Computed values

self-consistent phonons (a learned potential corrected by r2SCAN, on DFT's structure as the potential relaxed it when warm) gives In2Ti2O7 (space group C2/m) a vibrational free energy at 300 K by SCPH in a potential corrected to r2SCAN of 40.0 meV per atom, a volume at 300 K by SCPH in a potential corrected to r2SCAN of 13.78 Å³ per atom and an anharmonicity σ at 300 K by SCPH in a potential corrected to r2SCAN of 0.223.